| Crystal | Space group | Case | Method | Remark | Result |
|---|---|---|---|---|---|
| Li7TaO6 | R3 | Ir substituting for Ta, 1 in 4 | GGA-PBEsol | - | M_tot per cell 2 μB; maximum local spin moment 0.926 μB |
| orthorhombic Ba2Ta2O7 | Cmcm, #63 | neutral barium vacancy defect (6-fold site), 44-atom cell | r2SCAN+rVV10 | - | M_tot per cell 2 μB; maximum local spin moment 0.283 μB |
| monoclinic Cu7IrAl8O16 | P2/m, #10 | far pair | r²SCAN | doubtful | M_tot per cell 4 μB; maximum local spin moment 0.859 μB |
| dreyerite (BiVO4) | - | tungsten-for-vanadium substitution, 25% W | LDA+U | - | M_tot per cell 1 μB; maximum local spin moment 0.440 μB |
| orthorhombic SrSnO3 | Imma, #74 | iron-for-tin substitution, 1 in 6 | GGA-PBEsol | - | M_tot per cell 4 μB; maximum local spin moment 3.130 μB |
| Nb3Ni5Sb5 | C2 | neutral Ni-on-Nb antisite (site 2 of 2), 26-atom cell | N12 | doubtful | M_tot per cell 0.003 μB; maximum local spin moment 0.001 μB |
| δ-SrSiO3 | - | chromium-for-silicon substitution (site 3 of 3), 1 in 6 | AM05+U | - | M_tot per cell 2 μB; maximum local spin moment 1.937 μB |
| MnSb2S4 | P-1 | N substituting for S (site 2 of 4), 1 in 16 | B1WC | not the ground state | M_tot per cell 19 μB; maximum local spin moment 4.410 μB |
| rhombohedral Cr2TiHf2N5 | R-3m, #166 | neutral titanium vacancy defect, 40-atom cell | r²SCAN | doubtful | M_tot per cell 21.32 μB |
| trigonal Y2Tl2SSe3 | P3m1, #156 | neutral yttrium vacancy defect (next to 6 Se), 32-atom cell | DD-r2SCANH | doubtful | M_tot per cell 0.999 μB |
| LiBH4 | Ama2 | Ge substituting for B, 1 in 8 | PBEsol+D3 | - | M_tot per cell 1 μB; maximum local spin moment 0.127 μB |
| HfIrRh2 | P4/mmm | Co substituting for Rh, 1 in 16 | GGA-PBEsol | doubtful | M_tot per cell 0.418 μB; maximum local spin moment 0.449 μB |
| rhombohedral KOsF6 | R-3, #148 | neutral fluorine vacancy defect, 24-atom cell | r²SCAN | - | M_tot per cell 8.001 μB; maximum local spin moment 2.281 μB |
| rhombohedral MnBi2GeS6 | R3, #146 | cadmium-for-bismuth substitution (site 1 of 2), 1 in 6 | HSE06 | not the ground state; doubtful: the moment doesn't fit the electron count, so bands are partly filled on this k-mesh | M_tot per cell 11 μB; maximum local spin moment 4.367 μB |
| orthorhombic CaZrF6 | Cmme, #67 | neutral calcium antisite on the zirconium site, 32-atom cell | GGA-PBEsol | - | M_tot per cell 2 μB |
| ZrNCl | - | oxygen-for-nitrogen substitution in a sheet, 1 in 8 | optB88-vdW | doubtful | M_tot per cell 0.323 μB; maximum local spin moment 0.038 μB |